Calculated properties

When CaPtSb in Pnma, orthorhombic is calculated with r2SCAN meta-GGA, the highest vibration at Γ, without the longitudinal shift is 213 cm⁻¹, the lowest optical vibration is 59 cm⁻¹ and the frequency of Ca in step with its own copies is 174.5 cm⁻¹.